First-principles data

Rb₂TaI₂Br₄ in No. 69 was studied in r²SCAN+rVV10, where its ΔE_hull equals 3 meV/atom, its atomization energy per atom equals 3.45 eV/atom, its ρ_calc equals 4.85 g/cm3 and its SOC-corrected formation energy equals -1.351 eV/atom.

Within HSE06 hybrid DFT, Hᵢ-La_Hf in monoclinic hafnium(IV) oxide (remark: the host may rearrange around La_Hf–H_i(+2); the host may rearrange around La_Hf(+2)) is found to have a binding energy (Fermi level at the host's own trapped hole's level, energy released on pairing) of 0.00 eV.

Within r²SCAN with spin–orbit coupling, Rb2SnI6 in Fm-3m (remark: The undoped crystal's own electrons and holes change the coefficient by 10 μV/K or more up to 10¹⁹ per cm³ at 300 K, up to 10²⁰ at 600 K and up to 10²⁰ at 900 K, and the second set's often at heavier doping and lower temperature too. Those values, of which some even have their sign reversed, hang on the gap, and on giving electrons and holes the same relaxation time. r2SCAN usually makes a gap too narrow. HSE06 gives these bands a gap of 0.56 eV) is found to have an undoped electrical conductivity over relaxation time at 300 K of 0.10 ×10¹⁸ per Ω m s, an undoped electrical conductivity over relaxation time at 600 K of 1.0 ×10¹⁸ per Ω m s and an undoped electrical conductivity over relaxation time at 900 K of 2.7 ×10¹⁸ per Ω m s.

Within r²SCAN+rVV10, Nb₅Te₄(110) [I4/m]/Ti₂O(01-11) [P-3m1] is found to have a work of interfacial separation of 1.68 J m⁻², a shortest distance across the interface of 2.44 angstrom and a contact potential difference (CPD) of 0.308 eV.